Simulation summary

We ran SevenNet-l3i5 (machine-learned potential) on Cu1 Pd5 Sn6 in P-3m1, no. 164 and found that its unit-cell volume (12 atoms) is 245.4 Å³ and its volume per atom is 20.45 Å³.